| Compound | Symmetry | System | Theory | Remark | Result |
|---|---|---|---|---|---|
| MgCdO2 | R-3m | interstitial Mg | r²SCAN with HSE06 band edges | further charges may be stable | zero phonon line (hole capture at charge +1) 2.75 eV; relaxation energy (hole capture at charge +1) 0.69 eV; emission peak if radiative (hole capture at charge +1) 2.06 eV; emission width at 300 K (hole capture at charge +1) 0.56 eV |
| gamma-SeO₂ | Pmc2₁ | - | r²SCAN+rVV10 and r²SCAN | - | hole Frohlich coupling 4.19; hole polaron binding 271 meV; mean longitudinal polar phonon 60 meV |
| ScHf2N | Cmmm | on the lattice of ScTi2N | r²SCAN | - | phonon-limited resistivity at 300 K 21 μΩ cm |
| AlInAuAgS₂Se₂ | C2 | - | OFR2 | doubtful | hole mass (harmonic mean over directions) 0.988 m_e |